Simulation summary

compound; space group; method; surface energy [J/m²]
Hf₃Ge(111) slab; P4₂/n; DFT-r2SCAN; 2.0